Simulation summary

HSE gives MgAu2SnO4 (C2/c, #15) a unit cell volume (32 atoms) of 428.8 Å³.

r²SCAN predicts that Ba2MgPt3Sn4 (P-4m2, #115) has a cell volume V (Z = 1) of 250.3 Å³.

PET-OMat-S (machine-learned potential) predicts that YZr3Co6Al2 (R3m, #160) has a unit cell volume (hexagonal axes, Z = 3) of 531.2 Å³.

MACE-MPA-0 (machine-learned potential) gives Ta3Al2SiC5 (P1) a unit cell volume of 125.3 Å³, a number of atoms in the cell of 11 and a volume per atom of 11.39 Å³.